{"compound": "CaLaZn4", "space_group": "Imm2, #44", "method": "r2SCAN", "real part of the dielectric function at 633 nm": -12, "imaginary relative permittivity (2nk) at 633 nm": 17}
{"compound": "MnNiF6", "space_group": "R-3, #148", "method": "HISS", "calculated band gap [eV]": 4.43}
{"compound": "Ca2ZnAsN", "space_group": "P21/m, #11", "system": "T = 600 K", "method": "r2SCAN", "κ_lat (a axis) [W/m-K]": 2.0, "lattice contribution to the b-axis thermal conductivity [W/m-K]": 2.7, "κ_L along c [W/m-K]": 1.5}
{"compound": "Rh4CuGa3", "space_group": "R-3m, #166", "method": "r2SCAN", "bulk resistivity times mean free path along the axis where the product is largest [×10⁻¹⁶ Ω m²]": 15.0}